First-principles data

- Mg₂GeSe₄ (space group I4̄): HSEsol total magnetic moment per formula unit 0.00 μB
- Hf₃H₈ (space group R3̄m): DFT (r2SCAN) total magnetic moment per formula unit 0.00 μB